First-principles data

Within PBEsol, NaAuC2 (C2/m, #12) is found to have a mean atomic volume of 18 Å³ per atom.
I8BrCl3 (P1, #1) (-1.5% isotropic strain within the (100) plane) was studied in rVV10, where its mean atomic volume equals 38 Å³ per atom.
Within r2SCAN-L, MgZn2S3 (P3m1, #156) (under 0.5 GPa) is found to have a mean atomic volume of 20 Å³ per atom.
C12H14Cl2O4 (C2/c, #15) was studied in r2SCAN+rVV10, where its mean atomic volume equals 10 Å³ per atom.